1. aluminum telluride [Cc, no. 9], carriers: holes: a model fitted to full electron-phonon transport (PBEsol, on bands fitted to HSE06's, with spin-orbit coupling) best power factor with holes, as a mean over directions, by a model fitted to full matrix elements 6.7 μW/(cm K²)